DFT results

r2SCAN run on La2Ga4O9 (#55) finished: volume = 13.2 Å³ per atom
r2SCAN+rVV10 with HSE06 band edges run on Ag3NbS4 (#215), silver interstitial (Ag_i), in the growth that favours it most finished: formation energy with Fermi level at valence band top (charge +1) = -0.30 eV, formation energy with Fermi level at valence band top (charge 0) = 1.43 eV, formation energy with Fermi level at valence band top (charge -1) = 4.36 eV
r2SCAN with HSE06 band edges run on half-Heusler ScPdSb, antimony vacancy (V_Sb), in the growth that favours it most (remark: further charges may be stable) finished: formation energy with Fermi level at valence band top (charge +1) = 2.92 eV, formation energy with Fermi level at valence band top (charge 0) = 3.02 eV, formation energy with Fermi level at valence band top (charge -3) = 4.62 eV
DD-RSH-CAM run on MgTi2O2(PO4)2 (#14), titanium interstitial (Ti_i) finished: transition level above valence band (+4/+3) = 2.65 eV, transition level below conduction band (+4/+3) = 4.50 eV, transition level above valence band (+3/+2) = 3.90 eV, transition level below conduction band (+3/+2) = 3.25 eV
HSE06 with spin–orbit coupling run on InxGa1−xSb (x = 0.3125)/AlSb heterostructure, strained to GaSb (001) finished: electron barrier from the first layer into the second = 0.557 eV, hole barrier from the first layer into the second = 0.548 eV, computed first layer's gap = 0.351 eV, computed second layer's gap = 1.456 eV
r2SCAN run on Ca8PtAg2 (#12) finished: electrons per atom (filled shells, Pt 5d) = 9.5, band centre from the Fermi level (filled shells, Pt 5d) = -2.99 eV, electrons per atom (filled shells, Ag 4d) = 9.9, band centre from the Fermi level (filled shells, Ag 4d) = -4.95 eV
r2SCAN run on TmZrSb (#139) finished: permittivity at 633 nm (ε1) = 4.1, permittivity at 633 nm (ε2) = 13
r2SCAN+rVV10 run on R-3m YOF (0001)/P4/mmm TiAl (001) stack (remark: this method missed its lab check) finished: static permittivity of the film along the normal = 11.3
PBEsol run on zinc telluride (#160) finished: lowest optical phonon at the zone centre (negative if imaginary) = 29.28 cm⁻¹
r2SCAN+rVV10 run on zinc-blende mercury(II) sulfide(211), HgS-terminated, with HgS beneath finished: mean surface energy = 0.35 J/m², mean tensile surface stress averaged over directions = 0.3 N/m
r2SCAN run on Ti4Cr (#87), -1.5% biaxial strain in the (001) plane finished: lowest optical phonon at the zone centre (negative if imaginary) = 37.11 cm⁻¹
r2SCAN run on Ca2LuNbO6 (#14) finished: mean Bader charge (Ca) = 1.60 e, mean Bader charge (Lu) = 2.18 e, mean Bader charge (Nb) = 2.87 e, mean Bader charge (O) = -1.38 e
r2SCAN run on Pd2PtSn (#123) finished: states at Fermi level with spin-orbit coupling = 0.23 per eV per atom
r2SCAN+U run on BaCo4Sb2O12 (I4/m) finished: net magnetic moment = 0.00 μB per atom
r2SCAN run on strontium orthoborate (#167) finished: formation energy = -3.10 eV per atom
r2SCAN run on LaNi4Si4 (#87) finished: states at the Fermi level = 0.40 per eV per atom